{"compound": "Tl13Sb5O2", "space_group": "P2/c, No. 13", "method": "r²SCAN+rVV10", "enthalpy of formation [eV atom⁻¹]": -0.21}